Calculated properties

OsSSb (010) (space group P2₁/c, monoclinic), SbS termination above Os / r2SCAN / surface relaxation Δz of the outer S atoms (relative to the slab center, outward positive) 0.01 Å / surface relaxation Δz of the outer Sb atoms (relative to the slab center, outward positive) 0.11 Å
CrTe₂Tl (101̄1) (space group P3̄m1, trigonal), a half-occupied layer of Tl termination above Te / r2SCAN+rVV10 / surface relaxation Δz of the outer Tl atoms (relative to the slab center, outward positive) -0.06 Å
CdMgSe₂ (001) (space group P4̄m2, tetragonal), a half-occupied layer of Cd termination above Se / r2SCAN+rVV10 / surface relaxation Δz of the outer Cd atoms (relative to the slab center, outward positive) -1.32 Å
WC-type zirconium monotelluride (0001), a half-occupied layer of Te termination above Zr / r2SCAN / surface relaxation Δz of the outer Te atoms (relative to the slab center, outward positive) 0.00 Å